r²SCAN+U predicts that Co7(TeO3)4Br6 (No. 15) has a pressure coefficient of the band gap dE_g/dP of -58.3 meV/GPa, a computed hydrostatic deformation potential of the gap (dE_g/dlnV) of 1.83 eV, a computed a_V (lowest direct gap) of 1.65 eV, a logarithmic volume derivative of the magnetic moment of 0.05 and a bulk modulus (K) of 31.4 GPa. DFT (r2SCAN) predicts that Al4SnS7 (No. 31) has a pressure coefficient of the band gap dE_g/dP of -41.8 meV/GPa, a computed hydrostatic deformation potential of the gap (dE_g/dlnV) of 1.04 eV, a computed a_V (lowest direct gap) of 1.05 eV and a bulk modulus (K) of 24.9 GPa. DFT (r2SCAN) gives NdOsO4 (No. 33) (remark: 4f levels left out; 4f moments left out) a pressure coefficient of the band gap dE_g/dP of 0.7 meV/GPa, a computed hydrostatic deformation potential of the gap (dE_g/dlnV) of -0.13 eV, a computed a_V (lowest direct gap) of -0.27 eV, a logarithmic volume derivative of the magnetic moment of 0.26 and a bulk modulus (K) of 172 GPa. DFT (r2SCAN) predicts that Sr(BF4)F (No. 15) has a pressure coefficient of the band gap dE_g/dP of 67.4 meV/GPa, a computed hydrostatic deformation potential of the gap (dE_g/dlnV) of -0.18 eV, a computed a_V (lowest direct gap) of -0.18 eV and a bulk modulus (K) of 2.7 GPa. Experimentally, PbZrO3 (Pbam) has a bulk modulus of 102 GPa. DFT (r2SCAN) predicts that PbZrO3 (No. 140) has a pressure coefficient of the band gap dE_g/dP of -7.7 meV/GPa, a computed hydrostatic deformation potential of the gap (dE_g/dlnV) of 1.26 eV, a computed a_V (lowest direct gap) of 0.59 eV and a bulk modulus (K) of 163 GPa. DFT (r2SCAN) gives CuMnScSe3 (No. 11) a pressure coefficient of the band gap dE_g/dP of -21.4 meV/GPa, a computed hydrostatic deformation potential of the gap (dE_g/dlnV) of 1.34 eV, a computed a_V (lowest direct gap) of 1.34 eV, a logarithmic volume derivative of the magnetic moment of 0.08 and a bulk modulus (K) of 62.7 GPa. r²SCAN+U predicts that Ba2CoMnAl2F14 (No. 15) has a pressure coefficient of the band gap dE_g/dP of -15.5 meV/GPa, a computed hydrostatic deformation potential of the gap (dE_g/dlnV) of 1.18 eV, a computed a_V (lowest direct gap) of 1.16 eV, a logarithmic volume derivative of the magnetic moment of 0.01 and a bulk modulus (K) of 76.3 GPa. DFT (r2SCAN) predicts that MnP4 (Cc) has a pressure coefficient of the band gap dE_g/dP of 13.2 meV/GPa, a computed hydrostatic deformation potential of the gap (dE_g/dlnV) of -1.88 eV, a computed a_V (lowest direct gap) of -1.88 eV and a bulk modulus (K) of 143 GPa.